Computed values

DFT (r2SCAN) run on half-Heusler AuHoSn finished: lattice vibrational entropy at 50 K = 18.9 J/(mol K), lattice vibrational entropy at 100 K = 53.1 J/(mol K), lattice vibrational entropy at 200 K = 99.0 J/(mol K), lattice vibrational entropy at 298 K = 127.8 J/(mol K), lattice vibrational entropy at 600 K = 179.4 J/(mol K), lattice vibrational entropy at 1000 K = 217.5 J/(mol K)